crystal; space group; case; theory; remark; result
chalcopyrite CdGeP2; I-42d; Cd vacancy; HSE06; -; "(2+/+) double donor level above the valence band 0.30 eV; (2+/+) double donor level below the conduction band 1.37 eV"
AlAuCuSc; F-43m; -; r2SCAN; -; mean atomic volume 16.1 Å³/atom
GeAs4S8; F-43m; -; r2SCAN; -; "band center of the strongest IR absorption 364 cm-1; highest infrared intensity among the vibrational modes 2290 km/mol; total IR intensity 8201 km/mol; highest LO frequency of the IR-active modes 388 cm-1"
In; Fddd; -; r2SCAN; -; formation energy 0.00 eV atom⁻¹
CuLa6Te5; C2/m; -; r2SCAN+rVV10; -; "mean net atomic charge of La from Bader analysis 1.48 e; mean net atomic charge of Cu from Bader analysis -1.81 e; mean net atomic charge of Te from Bader analysis -1.41 e"
FeNi2Te4; C2/m; +1% biaxial strain in the (100) plane, other dimensions held; PBEsol+DMFT; -; "largest screened d-shell local moment in the paramagnetic phase 0.651 Bohr magnetons; largest equal-time local magnetic moment of any d shell 1.791 Bohr magnetons; QP mass enhancement 1.485"
Ag2I4InTl; P2/m; -; GAM; -; "direction-averaged optical dielectric constant 6.633; polarization-averaged long-wavelength refractive index 2.575"
calcium indium sulfide; Cccm; native In interstitial, in the growth that favours it most; r2SCAN with HSE06 band edges; further charges may be stable; formation energy ΔE_f with the Fermi level at the center of the bandgap 0.71 eV
tetragonal YPO4(100) with a tetragonal NbO2(100) overlayer; -; -; r2SCAN+rVV10 with HSE06 band edges; -; "valence band discontinuity ΔE_v (positive if higher in the film) 3.81 eV; conduction band discontinuity ΔE_c (positive if higher in the film) -2.54 eV"
Sr2PdH4; I4/mmm; -; r2SCAN; -; mean atomic volume 15.0 Å³/atom
potassium tetrafluorozincate; I4/mmm; mobile holes (h⁺); HSE06+SOC; -; "thermoelectric power at 600 K and a carrier density of 1e+18 cm⁻³ 702 uV/K; thermoelectric power at 600 K and a carrier density of 1e+19 cm⁻³ 504 uV/K; thermoelectric power at 600 K and a carrier density of 1e+20 cm⁻³ 311 uV/K; thermoelectric power at 600 K and a carrier density of 1e+21 cm⁻³ 162 uV/K"
HZO; Pc; substitutional Mg impurity at the Hf site neighboring a substitutional Al impurity at the Zr site, an ordered alloy; HSE06; "the host may rearrange around Al_Zr–Mg_Hf(0); the host may rearrange around Al_Zr–Mg_Hf(-1); Al_Zr–Mg_Hf can rearrange into a lower defect"; "(0/−) acceptor level above the valence band 1.45 eV; (0/−) acceptor level below the conduction band 4.13 eV"
CoInLa2; P4/mmm; -; r2SCAN; -; mean ε2 over 800–2500 nm (interband only, no Drude term) 28
AlAu2GeLa; P4/nmm; -; r2SCAN; -; "unscreened Drude plasma frequency ħω_p 4.82 eV; minimum unscreened plasma energy over polarizations 4.57 eV; first (lowest) plasmon energy 13.05 eV; total solar absorptance of an opaque surface 43 %; VLT (10 nm film) 27 %; spectral width of the indefinite-permittivity range 0.00 eV"
BaI6KRbSn; R3; -; HSE06; -; calculated energy gap 3.58 eV
SrBi4Ti4O15; Cmc21; -; r2SCAN; -; "strontium electric field gradient (V_zz) 2.38 ×10²¹ V/m²; electric field gradient asymmetry η at the strontium nucleus 0.85; Sr NQCC (absolute value) 17.6 MHz; highest-frequency Sr NQR line 2.75 MHz"
AgZnInSe3; Cm; Zn on In's site, in the growth that favours it most; r2SCAN+rVV10 with HSE06 band edges; further charges may be stable; energy of formation for net charge -1 with the electron chemical potential at the VBM 0.66 eV
AsLaO3; R3m; -; HSE06; -; calculated energy gap 5.31 eV
F-43m CdS(110) on F-43m CdTe(110); -; -; r2SCAN+rVV10; -; "interfacial work of separation 0.273 J/m2; minimum atom–atom distance between film and substrate 2.54 Å; interface dipole Δ 0.488 eV"
Ag2Na2Se4U; C2/m; -; r2SCAN shifted to the HSE06 gap; -; "refractive index extrapolated to infinite wavelength 2.42; ε_∞ 5.86; RI at 589 nm 2.64; long-wavelength birefringence 0.175; 589 nm birefringence 0.299; photon energy at which the direct absorption coefficient reaches 1 μm⁻¹ 2.31 eV"
NbTiZn2; P4/mmm; +2% uniaxial strain along [100]; PBEsol; -; lowest q = 0 optical phonon frequency ν_opt (minus sign if imaginary) 144.4 cm-1
C4H7BF2N2O2; P21/c; -; r2SCAN+rVV10 shifted to the HSE06 gap; -; "refractive index extrapolated to infinite wavelength 1.63; ε_∞ 2.66; RI at 589 nm 1.67; long-wavelength birefringence 0.359; 589 nm birefringence 0.428; Abbe number V_d 21"
Al5AsGaP5; P3m1; -; MS2; -; calculated direct band gap 2.365 eV
GePd3Sr4; Pmm2; -; r2SCAN; -; "electron occupation of the 4d subshell per palladium atom 9.6; barycentre of the filled part of the Pd 4d band referenced to the Fermi energy -2.62 eV; electron occupation of the 4s subshell per germanium atom 1.7; barycentre of the filled part of the Ge 4s band referenced to the Fermi energy -8.24 eV; electron occupation of the 4p subshell per germanium atom 3.7; barycentre of the filled part of the Ge 4p band referenced to the Fermi energy -1.85 eV"
SbZr2; I4/mmm; (112)-oriented surface; r2SCAN; -; γ_surf 1.28 J/m2
Co5Ir; P4/mmm; -; PBEsol+SOC; -; "near-Fermi-level density of states (DOS, window half-width ≈ 0.2 eV) 1.310 states/eV per atom; highest spin moment of any atom 1.656 Bohr magnetons; maximum absolute site-resolved orbital moment m_orb 0.065 Bohr magnetons"
Mo3Nb2V3; Immm; -; r2SCAN; -; "minimum vanadium–molybdenum bond distance d_min 2.58 Å; distance between nearest niobium atoms 2.73 Å"
quartz-type germanium dioxide; -; substitutional Al impurity at the Ge site; r2SCAN with HSE06 band edges; -; "no-phonon line energy for electron trapping by the defect in charge state 0 3.21 eV; Franck–Condon shift for electron capture at charge 0 1.13 eV; mean phonon energy ħω for electron capture at q = 0 67 meV; S (Huang–Rhys, lower bound) for e⁻ capture at q = 0 16.9; classical electron capture barrier ΔE_b (initial charge 0) 0.95 eV; luminescence peak if a centre of charge 0 captures an electron radiatively 2.08 eV"
BaPbSn2O6; Amm2; -0.5% biaxial strain in the (001) plane; PET-OMat-S (machine-learned potential); -; mean atomic volume 14.5 Å³/atom
VRh4CuGa2; P4/mmm; -; r2SCAN; -; "average atomic basin volume of vanadium from Bader analysis 9.0 Å³; average atomic basin volume of rhodium from Bader analysis 16.2 Å³; average atomic basin volume of copper from Bader analysis 10.6 Å³; average atomic basin volume of gallium from Bader analysis 11.0 Å³"
Li3Se4V; P-43m; -; r2SCAN+rVV10; -; CBM effective mass 2.40 m_e
BeMgSe2; I-42d; H interstitial; DD-RSH-CAM; -; "(+/−) transition level above the valence band 2.19 eV; (+/−) transition level below the conduction band 2.09 eV"